Calculated properties

According to r²SCAN, OII-hafnium oxide has a volume of the conventional unit cell (Z = 4) of 118.9 Å³. According to PET-MAD-S 1.6 (machine-learned potential), Ag1 As2 Au1 Ba2 (space group Amm2) has a unit cell volume of 331.6 Å³ and a number of atoms in the cell of 12. At the r²SCAN level, SrLa3Al8 (space group P3m1) shows a cell volume of 272.8 Å³ and a number of atoms in the cell of 12. At the r2SCAN+rVV10 level, Au1 Cs1 Hg2 Si2 Te6 (space group P-1) shows a volume of the conventional unit cell of 849.1 Å³ and a number of atoms in the cell of 24. At the r²SCAN level, Cu1 O3 Zn2 (space group P6_3/mmc) shows a cell volume V of 133.4 Å³, a number of atoms in the cell of 12 and a volume per atom of 11.12 Å³. According to HSE06, As4 Cu2 Mg2 Sr3 (space group P-3m1) has a unit cell volume (Z = 1) of 261.9 Å³. According to r2SCAN+rVV10, CaInBi2 (space group P4/mmm) has a unit-cell volume (4 atoms) of 119.5 Å³ and a volume per atom of 29.87 Å³. At the LDA level, Zn2Sb (space group P63/mmc) shows a conventional cell volume (6 atoms) of 114.2 Å³. At the PBEsol level, CuInSe2 (space group P-4m2) shows a volume of the unit cell (Z = 1) of 96.56 Å³ and a volume per atom of 24.14 Å³. According to LDA, ZrNbC2 (space group P4/mmm) has a unit cell volume of 46.09 Å³ and a number of atoms in the cell of 4. According to PET-MAD-S 1.6 (machine-learned potential), Bi2 K2 Sn1 Zn1 (space group P3m1) has a unit cell volume (Z = 1) of 227.4 Å³. According to PBEsol, Fe1 Mn8 Mo1 Ti10 (space group I4/mmm) has a conventional cell volume (Z = 2) of 517.2 Å³ and a volume per atom of 12.93 Å³. According to r2SCAN+U, Mn3TiO6 (space group P31m) has a unit-cell volume (30 atoms) of 320.1 Å³. According to PET-MAD-S 1.6 (machine-learned potential), Ti3Sn (space group Cmcm) has a volume of the conventional unit cell of 287.6 Å³ and a number of formula units Z of 4. According to PET-MAD-S 1.6 (machine-learned potential), MgHfF6 (space group Fm-3m) has a unit-cell volume of 503.6 Å³ and a number of atoms in the cell of 32. At the r2SCAN+D4 level, AlB2-type uranium diboride shows a volume of the conventional unit cell (Z = 1) of 33.09 Å³. At the r2SCAN+rVV10 level, Hf1 Sb4 Y3 (space group P2/c) shows a conventional cell volume of 446.2 Å³ and a number of atoms in the cell of 16. According to rVV10, MoSeTe (space group P-6m2) has a unit cell volume of 142.9 Å³ and a number of formula units Z of 2. At the PBE level, LaSeCl (space group Pnma) shows a volume of the conventional unit cell (12 atoms) of 307.0 Å³ and a volume per atom of 25.58 Å³. At the PBEsol level, Ga1 N2 Sc1 (space group R-3m) shows a unit cell volume (hexagonal axes) of 123.2 Å³ and a number of formula units Z of 3. According to PBEsol, ordered Hf0.75Zr0.25 (space group Pmm2) has a unit-cell volume of 87.33 Å³, a number of atoms in the cell of 4 and a volume per atom of 21.83 Å³. According to r²SCAN, Fe4 Ge4 Mo1 (space group I4/m) has a volume of the unit cell of 268.7 Å³ and a number of atoms in the cell of 18. According to r²SCAN, lanthanum stannate (space group P2_1/c) has a volume of the conventional unit cell of 381.3 Å³, a number of formula units Z of 2 and a volume per atom of 17.33 Å³. At the PET-OMAD-S (machine-learned potential) level, lead titanate (space group I4/mcm) shows a unit cell volume (Z = 4) of 240.9 Å³.